Simulation summary

r2SCAN+rVV10 with HSE06 band edges predicts that the point defect N_O in O₃Pb₂ [R3̄] (remark: further charges may be stable) has a (2+/+) thermodynamic transition level above the valence band edge of 0.62 eV, a (2+/+) thermodynamic transition level below the conduction band edge of 1.65 eV, a (+/0) thermodynamic transition level above the valence band edge of 0.75 eV, a donor ionization energy (+/0) of 1.53 eV, an acceptor ionization energy (0/−) of 0.91 eV and a (0/−) thermodynamic transition level below the conduction band edge of 1.37 eV.
r2SCAN with HSE06 band edges gives W vacancy in SrWON2 [P1] (site 1a at 0.64 0.62 0.11) (remark: further charges may be stable) a (2+/2−) thermodynamic transition level above the valence band edge of 1.37 eV and a (2+/2−) thermodynamic transition level below the conduction band edge of 0.04 eV.
hybrid DFT (HSE06) gives the point defect Hᵢ in Lu₂O₄ [C2/m] a (+/−) thermodynamic transition level above the valence band edge of 2.38 eV and a (+/−) thermodynamic transition level below the conduction band edge of 3.55 eV.
r2SCAN with HSE06 band edges predicts that the point defect Sn_In in Cu₃GaIn₂Se₆ [C2] (Wyckoff position 2b at (0, 0.75, 0.5)) has a (+/0) thermodynamic transition level above the valence band edge of 0.94 eV and a donor ionization energy (+/0) of 0.01 eV.